We ran r²SCAN+rVV10 on a-In12Ge38Te50 (remark: a learned potential made the glass; this method failed its lab check; its conductivities tend to be low) and found that its AF thermal conductivity at 600 K is 0.165 W/(m·K). When LiYAuAl (space group F-43m, No. 216) is calculated with PBEsol, the min. optical phonon freq. at Γ (imag. as negative) is 142.4 cm-1 and the n_e − n_o is 0.000. When CaB2S4 (space group Cccm, No. 66) is calculated with MACE-MPA-0 (machine-learned potential), the bulk modulus K is 50 GPa. When CuAuSe2S2 (space group P21/m) is calculated with r²SCAN shifted to the HSE06 gap, the calculated offset of the absorption onset above the band gap is 0.58 eV, the threshold energy for direct absorption of 10 per micrometer is 1.67 eV, the α at 589 nm (direct transitions only) is 30 per μm and the maximum theoretical PV efficiency for a 0.5-micrometer-thick absorber (direct absorption only) is 16.2 %. When orthorhombic NdGaO3 is calculated with r2SCAN, the ω_max(Γ) with LO-TO splitting is 695 cm-1. We ran r2SCAN on HfTiO4 (space group P-1) and found that its mean linear CTE at 300 K is 5.2 ×10⁻⁶ K⁻¹, its full-QHA average linear expansion coefficient α at 300 K is 5.6 ×10⁻⁶ K⁻¹, its Grüneisen parameter γ at 300 K is 0.91, its thermal pressure coefficient at 300 K is 2.6 MPa/K, its volumetric expansion from zero-point vibrations relative to the static lattice is 0.59 % of volume and its equilibrium volume at 300 K is 10.95 Å3/atom. When LiScAlBiO6 (space group R3) (+3% uniaxial strain along [1-100]) is calculated with PBEsol (remark: doubtful), the average electronic part of the relative permittivity is 5.336 and the orientationally averaged refractive index in the long-wavelength limit is 2.310. We ran HSE06 on Sr2CaPuO6 (space group P2_1/c, No. 14) and found that its calculated minimum direct band gap is 2.69 eV. We ran r2SCAN on SrAl2O4 (space group P2_1, No. 4) and found that its hole Fröhlich polaron binding energy is 471 meV and its large-polaron binding energy for electrons is 146 meV. When N incorporated on the O sublattice (N_O) in Ca3Zn3Te2O12 garnet (under the most favorable growth conditions for the defect) is calculated with r²SCAN with HSE06 band edges, the defect formation energy ΔH_D,q (q = +1, E_F = E_V) is 2.39 eV, the defect formation energy ΔH_D,q (q = 0, E_F = E_V) is 3.74 eV and the defect formation energy ΔH_D,q (q = -1, E_F = E_V) is 6.38 eV. When CsEuSiS4 (space group P2_12_12_1, No. 19) (at a temperature of 600 K) is calculated with r²SCAN+rVV10, the 50% thermal conductivity accumulation frequency at 100 nm grain size is 32 cm-1 and the 90% thermal conductivity accumulation frequency at 100 nm grain size is 61 cm-1. When a neutral Si-site vacancy (V_Si) in BeSiAsP (space group Cc, No. 9) (at the Si-rich extreme) is calculated with r2SCAN (remark: ends as As on Si's site beside a vacancy of As), the E_form is 3.18 eV.